First-principles data

Crystal	Space group	Method	Remark	Result
NaCl-type lanthanum monoselenide	-	DFT-PBEsol	-	unit cell volume (Z = 4) 218.1 Å³; volume per atom 27.26 Å³
B4P2AsSb	R3m	PBE+D4	-	unit cell volume (hexagonal axes) 323.9 Å³; number of formula units Z 3
Sc2CuGe3	P-6m2	DFT-PBEsol	-	unit cell volume (6 atoms) 100.8 Å³; volume per atom 16.80 Å³
K3Cu2InF9	C2/m	r2SCAN+U	-	volume of the unit cell (Z = 2) 434.7 Å³
AgInS	Ima2	rev-vdW-DF2	doubtful: it relaxed to a cell whose proportions differ from the given one's by over 8%	cell volume V (24 atoms) 628.4 Å³; volume per atom 26.18 Å³
La4Cu3Sb8	P-4m2	r2SCAN+rVV10	-	unit cell volume (15 atoms) 391.1 Å³
Ga4As3P	P-43m	GFN1-xTB (tight binding)	-	unit cell volume (8 atoms) 188.7 Å³
Fr2NbSeBr5	I4mm	DFT-PBEsol	-	unit cell volume (18 atoms) 624.6 Å³